Calculations on Ru₂NaO₄F₂ (P4₂/mnm, No. 136) with r²SCAN yield a volume per atom of 11.4 Å³ per atom.

With r²SCAN, we obtain for crystalline Ta3Hf on amorphous ZrO2 with 2 O/nm² between them (remark: a learned potential made the glass) a work function of the separated electrode of 4.475 eV and an unrelaxed interfacial separation energy per unit area of 3.810 J/m2.

Calculations on VLa₃O₆ (Cmc2₁, No. 36) with r²SCAN+U yield a formation energy of -3.45 eV per atom.

With r²SCAN+rVV10, we obtain for the NaErS₂(101̄4)/SiS₂(010) interface a W_sep of 0.38 J/m2, a shortest nearest-neighbor distance across the interface of 2.93 Å and an interface dipole potential of 0.45 eV.

Calculations on CaSr₂AsN (Imma, No. 74) with r²SCAN with spin–orbit coupling (remark: The undoped crystal's own electrons and holes change the coefficient by 10 μV/K or more up to 10¹⁸ per cm³ at 900 K, and the second set's often at heavier doping and lower temperature too. Those values hang on the gap, and on giving electrons and holes the same relaxation time. r2SCAN usually makes a gap too narrow. HSE06 gives these bands a gap of 1.09 eV) yield an intrinsic electrical conductivity in the a direction divided by the relaxation time at 600 K of 0.0034 ×10¹⁸ per Ω m s, an intrinsic electrical conductivity in the a direction divided by the relaxation time at 900 K of 0.066 ×10¹⁸ per Ω m s, an intrinsic electrical conductivity in the b direction divided by the relaxation time at 600 K of 0.0013 ×10¹⁸ per Ω m s, an intrinsic electrical conductivity in the b direction divided by the relaxation time at 900 K of 0.028 ×10¹⁸ per Ω m s, an undoped electrical conductivity over relaxation time along the c axis at 600 K of 0.0023 ×10¹⁸ per Ω m s and an undoped electrical conductivity over relaxation time along the c axis at 900 K of 0.050 ×10¹⁸ per Ω m s.

With r²SCAN+rVV10 shifted to the HSE06 gap, we obtain for Li₂CsI₃ (P4̄m2, No. 115) a direct absorption onset at α = 1 μm⁻¹ of 5.23 eV, a theoretical offset of the absorption onset above the band gap of 0.08 eV, a direct absorption onset at α = 10 μm⁻¹ of 5.89 eV, a direct absorption coefficient at 589 nm of 0.00 per μm and an ideal PCE at 0.5 μm absorber thickness (direct transitions only) of 0.0 %.

Calculations on Gd4B3C4 (P2/m) with r²SCAN yield a partial DOS of Gd 5d states at E_F per eV and Gd atom of 0.21, a partial DOS of Gd 4f states at E_F per eV and Gd atom of 0.019, a partial DOS of B 2p states at E_F per eV and B atom of 0.11 and a partial DOS of C 2p states at E_F per eV and C atom of 0.11.

Calculations on Zr6RuGe2 (P-62m) with r²SCAN yield a closest Zr–Ru contact distance of 2.65 Å and a closest Zr–Ge contact distance of 2.88 Å.

With PBEsol, we obtain for Mn2FeAl3 (P-3m1) a bulk modulus B_0 of 164 GPa.

Calculations on molybdenum borocarbide (Mo₂BC) (Cmcm, No. 63) with MACE-MPA-0 (machine-learned potential) yield a formation energy of -0.28 eV per atom.

Calculations on ZnMg₃CsAs₃ (Pmm2, No. 25) with r²SCAN+rVV10 yield a formation energy of -0.72 eV per atom.

With PBEsol, we obtain for TiLi₂Ag₂S₄ (C2, No. 5) a ρ of 3.663 g/cm^3 and an average nearest-neighbor distance ⟨d_NN⟩ of 2.366 Å.

Calculations on CsPaP₂O₈ (P3̄, No. 147) with r²SCAN yield a formation energy of -2.88 eV per atom.

With r²SCAN, we obtain for MnSiON (Pca2₁, No. 29) a n(N 2p) per atom summed over filled states of 4.5 and an occupied N 2p band center relative to the Fermi level of -5.13 eV.

With r²SCAN, we obtain for RhUPO (P4/nmm, No. 129) a volume per atom of 15.4 Å³ per atom.

With r²SCAN+rVV10, we obtain for F-43m InSb(110) on I-42d ZnGeP2(110) a W_sep of 0.77 J/m2, a shortest nearest-neighbor distance across the interface of 2.49 Å and an interface dipole potential of -0.61 eV.

Calculations on triclinic CuWO4 (P-1) with HSE06 yield a theoretical minimum vertical gap between the valence and conduction bands of 3.67 eV.

With r²SCAN+rVV10, we obtain for PSe (P2₁/c, No. 14) (temp. 300 K) a κ_L,a of 0.34 W m⁻¹ K⁻¹, a phonon thermal conductivity along b of 1.6 W m⁻¹ K⁻¹ and a c-axis lattice thermal conductivity of 0.30 W m⁻¹ K⁻¹.

Calculations on BiAuS₂ (R3̄m, No. 166) ((0001) plane strained biaxially by +1.5%) with WC yield a wavenumber of the lowest-lying optical phonon at the Brillouin zone centre (negative if imaginary) of 43.08 cm-1.

With r²SCAN+rVV10, we obtain for AgYSrSe₃ (P2₁/m, No. 11) (temp. 300 K) a median phonon MFP for thermal transport of 21 nm, a median speed of heat-carrying phonons of 1.9 km/s and a median lifetime of the phonons responsible for heat conduction of 11 ps.

With r²SCAN+rVV10, we obtain for the (101̄0) face of SnCaF₆ (P3̄1c, No. 163) a surface electron affinity E_ea calculated with a semilocal XC functional of 3.57 eV and a surface ionization energy (IE) calculated with a semilocal XC functional of 10.12 eV.

With r²SCAN, we obtain for CsYSe2 (P-3m1) a volume per atom of 32.9 Å³ per atom.

With r²SCAN, we obtain for Sc4RhPdCu2 (R-3m) an imaginary part of the interband dielectric function at 3 eV of 6.7 and an imaginary part of the interband dielectric function at 5 eV of 11.

With r²SCAN, we obtain for Ag₂ZrB₂O₆ (C2/m, No. 12) a closest B–O contact distance of 1.36 Å, a closest Zr–O contact distance of 2.06 Å and a closest Ag–O contact distance of 2.55 Å.